First-principles data

triclinic Ag₅SnP₂Se₈ (space group P1, triclinic), middle pair | DFT-LDA (remark: doubtful: it includes the strain energy of another functional's geometry) | interaction energy of the pair (negative for attraction): -0.459 eV